Calculations on O3 V1 Y1 (P63cm) with r²SCAN+U yield a ΔEf of -3.2 eV per atom.
With PBEsol, we obtain for Ca4Co3Ir3Pb2 (R-3m) (1 + 1 superlattice) a ΔEf of -0.1 eV per atom.
With r2SCAN, we obtain for In3 Na2 O6 Ti1 (C2/m) a ΔEf of -1.6 eV per atom.
With r2SCAN, we obtain for Na2Ni2TiS4 (C2/m) a ΔEf of -1.1 eV per atom.
With r2SCAN, we obtain for B6 Nb3 W2 (Cmmm) a ΔEf of -0.7 eV per atom.
With r2SCAN, we obtain for Al1 Nb1 Pd2 (Fm-3m) a ΔEf of -0.5 eV per atom.
With PBEsol, we obtain for Cu1 Ni1 Pd2 Sn2 (Immm) a ΔEf of -0.3 eV per atom.
With r2SCAN, we obtain for Li3 Mo1 O4 (P-1) a ΔEf of -2.3 eV per atom.
With r2SCAN, we obtain for Hf3 N6 Sc1 Zr2 (C2/m) a ΔEf of -2.0 eV per atom.
Calculations on Ge2 La1 Pt2 Sc1 (P-3m1) with r2SCAN yield a ΔEf of -1.2 eV per atom.
With r2SCAN, we obtain for As3 Ir4 La2 Zn1 (P-4m2) a ΔEf of -0.8 eV per atom.
With r2SCAN, we obtain for BaIn2Al (Cmcm) a ΔEf of -0.4 eV per atom.
With r²SCAN+rVV10, we obtain for F5 Fr2 Nb1 O1 (I4mm) a ΔEf of -3.3 eV per atom.
With RPA@r²SCAN, we obtain for Ga2 Mg1 O6 Sn1 (R3) a ΔEf of -2.2 eV per atom.
Calculations on Br8 Cd1 Cs3 Rb3 (R-3m) with r²SCAN+rVV10 yield a ΔEf of -1.8 eV per atom.
Calculations on As2 Be1 Cs4 (R-3m) with SevenNet-0 (machine-learned potential) yield a ΔEf of -0.4 eV per atom.